## triclinic CuHg2NiF8 (space group #2)
r2SCAN+U results
sizes of spin moments (with spin-orbit coupling, Cu): 0.78 μB
sizes of spin moments (with spin-orbit coupling, Ni): 1.73 μB

## trigonal CsRbUCl6 (space group #163)
r2SCAN+U results
sizes of spin moments (with spin-orbit coupling, U): 1.77 μB
net spin moment (with spin-orbit coupling): 1.90 μB per formula unit

## monoclinic Rb2NpF7 (space group #15)
r2SCAN+U results
sizes of spin moments (with spin-orbit coupling, Np): 1.66 μB
net spin moment (with spin-orbit coupling): 1.87 μB per formula unit

## RbAgCrTe3 (space group P21/m)
r2SCAN+rVV10 results
sizes of spin moments (with spin-orbit coupling, Cr): 3.11 μB
sizes of spin moments (with spin-orbit coupling, Te): 0.13 μB
net spin moment (with spin-orbit coupling): 2.70 μB per formula unit

## rhombohedral Li6IrO6 (space group #148)
r²SCAN results
sizes of spin moments (with spin-orbit coupling, Ir): 1.12 μB
sizes of spin moments (with spin-orbit coupling, O): 0.16 μB

## orthorhombic MnCuAu2 (space group #59)
r²SCAN results
sizes of spin moments (with spin-orbit coupling, Mn): 4.17 μB
net spin moment (with spin-orbit coupling): 4.38 μB per formula unit

## orthorhombic RaVS3 (space group #36)
r²SCAN results
sizes of spin moments (with spin-orbit coupling, V): 0.91 μB
net spin moment (with spin-orbit coupling): 1.00 μB per formula unit

## monoclinic Li3Pb2US6 (space group #12)
r²SCAN results
sizes of spin moments (with spin-orbit coupling, U): 1.10 μB

## trigonal NiPt7Cu4 (space group #164)
r²SCAN results
sizes of spin moments (with spin-orbit coupling, Ni): 1.05 μB
net spin moment (with spin-orbit coupling): 1.46 μB per formula unit

## orthorhombic Ca2PuO6 (space group #58)
r²SCAN results
sizes of spin moments (with spin-orbit coupling, Pu): 0.37 μB

## VHI4 (space group C2/c)
r2SCAN+U+rVV10 results
sizes of spin moments (with spin-orbit coupling, V): 2.04 μB
net spin moment (with spin-orbit coupling): 2.01 μB per formula unit

## orthorhombic BiCrO4 (space group #70)
r2SCAN+U results
sizes of spin moments (with spin-orbit coupling, Cr): 0.83 μB
net spin moment (with spin-orbit coupling): 0.99 μB per formula unit

## tetragonal TlBa2Cr2F11 (space group #139)
r2SCAN+U results
sizes of spin moments (with spin-orbit coupling, Cr): 2.38 μB

## monoclinic Cs2SrUSe4 (space group #10)
r2SCAN+rVV10 results
sizes of spin moments (with spin-orbit coupling, U): 1.89 μB

## tetragonal LaCoIrP2 (space group #119)
r²SCAN results
sizes of spin moments (with spin-orbit coupling, Co): 0.59 μB

## Hf2FeCoPt2Al2 (space group P-4m2)
r²SCAN results
sizes of spin moments (with spin-orbit coupling, Co): 1.65 μB
net spin moment (with spin-orbit coupling): 1.60 μB per formula unit

## monoclinic Rb2Cu2PuTe4 (space group #12)
r2SCAN+rVV10 results
sizes of spin moments (with spin-orbit coupling, Pu): 4.50 μB
net spin moment (with spin-orbit coupling): 4.21 μB per formula unit

## trigonal CaAlIrO6 (space group #163)
r²SCAN results
sizes of spin moments (with spin-orbit coupling, Ir): 0.59 μB

## Sr4SnSbO (space group Cmcm)
r2SCAN+rVV10 results
sizes of spin moments (with spin-orbit coupling, Sn): 0.20 μB

## Cs3TlCr2Br9 (space group P-3m1)
r2SCAN+U+rVV10 results
sizes of spin moments (with spin-orbit coupling, Cr): 3.31 μB

## KSr2NpO5 (space group Immm)
r²SCAN results
sizes of spin moments (with spin-orbit coupling, Np): 1.66 μB

## monoclinic TlRuV2O8 (space group #12)
r²SCAN results
sizes of spin moments (with spin-orbit coupling, Ru): 1.46 μB

## monoclinic TlCuMnTeSe2 (space group #11)
r²SCAN results
sizes of spin moments (with spin-orbit coupling, Mn): 3.68 μB
sizes of spin moments (with spin-orbit coupling, Te): 0.16 μB
sizes of spin moments (with spin-orbit coupling, Se): 0.13 μB
net spin moment (with spin-orbit coupling): 3.18 μB per formula unit

## rhombohedral Na2FeReO6 (space group #148)
r2SCAN+U results
sizes of spin moments (with spin-orbit coupling, Fe): 4.00 μB

## Cs2LiCeI6 (space group Fm-3m)
r2SCAN+U results
sizes of spin moments (with spin-orbit coupling, Ce): 1.02 μB
net spin moment (with spin-orbit coupling): 0.99 μB per formula unit

## tetragonal WCrIr2 (space group #139)
r²SCAN results
sizes of spin moments (with spin-orbit coupling, W): 0.28 μB
sizes of spin moments (with spin-orbit coupling, Cr): 2.20 μB

## rhombohedral Cs4La3PaS8 (space group #166)
r2SCAN+rVV10 results
sizes of spin moments (with spin-orbit coupling, Pa): 0.97 μB

## NiRuPt14 (space group Amm2)
r²SCAN results
sizes of spin moments (with spin-orbit coupling, Ni): 1.12 μB
sizes of spin moments (with spin-orbit coupling, Ru): 1.65 μB

## tetragonal K3Pu2O5F2 (space group #139)
r²SCAN results
sizes of spin moments (with spin-orbit coupling, Pu): 2.99 μB

## monoclinic CuMg2WO6 (space group #14)
r2SCAN+U results
sizes of spin moments (with spin-orbit coupling, Cu): 0.68 μB

## tetragonal Ta2CoAu (space group #99)
r²SCAN results
sizes of spin moments (with spin-orbit coupling, Co): 1.04 μB

## monoclinic Cs2YbF5 (space group #12)
r²SCAN results
sizes of spin moments (with spin-orbit coupling, Yb): 0.88 μB
net spin moment (with spin-orbit coupling): 0.92 μB per formula unit